| compound | symmetry | theory | remark | result |
|---|---|---|---|---|
| LuFeGe2 | Cmcm | DFT-r2SCAN | - | unit cell volume 274.6 Å³; number of formula units Z 4 |
| orthorhombic strontium monosilicide | Cmcm | DFT-PBE | - | cell volume 222.3 Å³; number of atoms in the cell 8 |
| hexagonal AuLa2Si2Zn | P-6m2 | DFT-PBEsol | - | unit-cell volume 134.1 Å³; number of atoms in the cell 6; volume per atom 22.35 Å³ |
| tetragonal K2NiO2 | I4/mmm | r2SCAN+rVV10 | - | volume of the conventional unit cell (Z = 2) 191.8 Å³ |
| tetragonal CoMn8 | I4/mmm | DFT-r2SCAN | not the ground state; doubtful | unit cell volume 186.8 Å³; number of atoms in the cell 18; volume per atom 10.38 Å³ |
| cubic AlBr6Cs2Na | Fm-3m | r2SCAN+D3(BJ)-ATM | - | volume of the conventional unit cell 1268 Å³; number of atoms in the cell 40 |
| orthorhombic NiO16V3Y4 | C222 | r2SCAN+U | - | cell volume V 637.4 Å³; number of atoms in the cell 48 |
| monoclinic Cr2O6Ti | P2_1 | r2SCAN+U | - | cell volume (18 atoms) 176.6 Å³ |
| tetragonal Ge2LaMnNi | I-4m2 | DFT-r2SCAN | - | cell volume V 184.0 Å³; number of formula units Z 2 |
| rhombohedral C5Ta2TiV2 | R3m | rMS-RPBEl | - | unit cell volume (hexagonal axes) 303.6 Å³; number of atoms in the cell 30 |
| tetragonal AlGa3P4 | P-4m2 | DFT-PBE | - | unit cell volume 166.8 Å³; number of atoms in the cell 8; volume per atom 20.86 Å³ |
| monoclinic Dy3Ru4U2 | C2/m | DFT-r2SCAN | - | unit cell volume (Z = 2) 393.7 Å³; volume per atom 21.87 Å³ |
| rhombohedral As2NaSn2 | R-3m | DFT-PBEsol | - | unit cell volume (hexagonal axes, Z = 3) 380.5 Å³ |
| tetragonal RhRu | P4/nmm | DFT (LDA) | - | unit-cell volume (Z = 2) 52.98 Å³ |
| calcite-type vanadium borate | - | r2SCAN0 | - | volume of the conventional unit cell (hexagonal axes, 30 atoms) 265.2 Å³ |
| trigonal BaGeO6Te | P312 | r2SCANh | - | unit cell volume (Z = 1) 131.0 Å³ |
| monoclinic Br4CsMgRb | P2_1/m | r2SCAN+rVV10 | - | unit cell volume 511.0 Å³; number of formula units Z 2 |
| rhombohedral O6Ta3Zr | R-3 | DFT-r2SCAN | - | cell volume V (hexagonal axes, 60 atoms) 842.7 Å³ |
| tetragonal lanthanum oxysulfide | I4/mmm | DFT-PBEsol | - | unit-cell volume (Z = 2) 190.2 Å³ |
| cubic BaO3Ta | Pm-3m | DFT-PBE | - | volume of the unit cell 70.26 Å³; number of atoms in the cell 5; volume per atom 14.05 Å³ |
| trigonal GeIO6Rb | P312 | SevenNet-0 (machine-learned potential) | - | volume of the conventional unit cell (9 atoms) 146.6 Å³ |
| monoclinic B4ScW | P2/m | DFT-r2SCAN | - | volume of the unit cell (36 atoms) 356.0 Å³ |
| cubic Au6BSn2 | Fm-3m | r2SCAN+rVV10 | - | cell volume V (36 atoms) 651.0 Å³ |
| Li2PdS2 | Immm | r2SCAN+rVV10 | - | volume of the conventional unit cell 180.7 Å³; number of atoms in the cell 10 |
| SiC | Pbca | DFT-r2SCAN | - | volume of the unit cell 172.3 Å³; number of atoms in the cell 16; volume per atom 10.77 Å³ |
| hexagonal CGaTiV | P-6m2 | DFT-r2SCAN | - | volume of the unit cell 100.6 Å³; number of formula units Z 2 |
| RuPdNi2Ge2 | P4mm | MACE-MPA-0 (machine-learned potential) | - | unit cell volume 80.50 Å³; number of atoms in the cell 6; volume per atom 13.42 Å³ |
| tetragonal InO6SbSr2 | P4/mmm | DFT-PBEsol | - | cell volume 137.1 Å³; number of atoms in the cell 10; volume per atom 13.71 Å³ |
| BaRhPdGe2 | F222 | DFT-r2SCAN | - | unit cell volume (20 atoms) 440.6 Å³ |
| hexagonal AlZn3 | P6_3/mmc | SevenNet-0 (machine-learned potential) | - | cell volume (8 atoms) 125.4 Å³ |
| cubic mercury(II) fluoride | Fm-3m | LAK | - | unit-cell volume (Z = 4) 176.2 Å³; volume per atom 14.68 Å³ |
| Heusler GaNi2V | - | WC | - | cell volume V 189.8 Å³; number of formula units Z 4 |